Computed values

Formula & Space group & Theory & Result \\
\hline
KLaZr2O6 & Imm2 & r2SCAN & volume of the conventional unit cell 279.3 Å³; number of formula units Z 2 \\
Ge2Sb2SeSTe3 & Cm & PBEsol & volume of the conventional unit cell (Z = 2) 501.8 Å³ \\
V2CB & P4/mmm & PBE & volume of the conventional unit cell 37.65 Å³; number of atoms in the cell 4 \\
Sn7S2Se5 & C2/m & SevenNet-l3i5 (machine-learned potential) & volume of the conventional unit cell 754.5 Å³; number of formula units Z 2 \\
CuAuAg4 & C2/m & PBEsol & volume of the conventional unit cell 190.7 Å³; number of formula units Z 2 \\
Bi2SbAs3 & Pmmn & r²SCAN+rVV10 & volume of the conventional unit cell 311.6 Å³; number of atoms in the cell 12 \\
CaYCu3 & Cmcm & r2SCAN & volume of the conventional unit cell (Z = 4) 409.6 Å³ \\
cesium oxide & Pbcn & PBE & volume of the conventional unit cell 414.1 Å³; number of atoms in the cell 12 \\
In2AlP3 & P3m1 & PET-OMat-S (machine-learned potential) & volume of the conventional unit cell (6 atoms) 146.7 Å³; volume per atom 24.45 Å³ \\
Ga3AlBSb5 & R3m & PBEsol & volume of the conventional unit cell (hexagonal axes) 796.4 Å³; number of formula units Z 3 \\
TiGeBr6 & C2 & HSE06+D3 & volume of the conventional unit cell (16 atoms) 456.5 Å³ \\
BaLaO6I & P312 & WC & volume of the conventional unit cell (9 atoms) 162.7 Å³ \\
TiRuP & Pnma & r²SCAN+rVV10 & volume of the conventional unit cell (Z = 4) 163.2 Å³ \\
YAg2Zn5 & Immm & r2SCAN & volume of the conventional unit cell (Z = 2) 281.9 Å³ \\
tin diselenide & R-3m & r²SCAN+rVV10 & volume of the conventional unit cell (hexagonal axes) 241.0 Å³; number of formula units Z 3 \\
MgV2O2F8 & C2/m & r²SCAN+rVV10 & volume of the conventional unit cell 358.6 Å³; number of formula units Z 2 \\
KNaIn2Te4 & I422 & r2SCAN & volume of the conventional unit cell 537.5 Å³; number of atoms in the cell 16 \\
MoNiCu & I4mm & PBEsol & volume of the conventional unit cell 73.80 Å³; number of atoms in the cell 6 \\
Li2CoAl2Si & P-3m1 & r2SCAN & volume of the conventional unit cell 73.62 Å³; number of formula units Z 1 \\
KNaHf2O5 & Cmcm & r²SCANh & volume of the conventional unit cell 488.5 Å³; number of atoms in the cell 36 \\
HfZr3C4 & I4/mmm & r2SCAN & volume of the conventional unit cell (16 atoms) 206.8 Å³; volume per atom 12.92 Å³ \\
MnFePd6 & P4/mmm & PET-OMat-S (machine-learned potential) & volume of the conventional unit cell (Z = 1) 119.0 Å³ \\
GeSb4S4 & P-3m1 & optB86b-vdW & volume of the conventional unit cell (Z = 1) 223.7 Å³ \\
Zn2SnSiSbAs3 & P1 & r²SCAN+SOC & volume of the conventional unit cell (8 atoms) 198.2 Å³ \\
GaAl5P6 & Pmm2 & PBE & volume of the conventional unit cell 250.4 Å³; number of formula units Z 1 \\
Sc2RuNi & P4/mmm & r²SCAN+SOC & volume of the conventional unit cell 63.82 Å³; number of formula units Z 1; volume per atom 15.96 Å³ \\
TlBaO2I & Cmcm & HSE06 & volume of the conventional unit cell (20 atoms) 539.6 Å³ \\
SrCaZn2O4 & Pmn2_1 & MACE-MPA-0 (machine-learned potential) & volume of the conventional unit cell 214.4 Å³; number of formula units Z 2; volume per atom 13.40 Å³ \\
NbSiP & P4/nmm & PBEsol & volume of the conventional unit cell 89.07 Å³; number of formula units Z 2 \\
Ba4LaO5 & I4 & SevenNet-0 (machine-learned potential) & volume of the conventional unit cell 427.6 Å³; number of atoms in the cell 20 \\
V2GaB & P6_3/mmc & HSE06 & volume of the conventional unit cell 97.31 Å³; number of atoms in the cell 8 \\
CoSeBr & Pmmn & rVV10 & volume of the conventional unit cell (Z = 2) 130.0 Å³ \\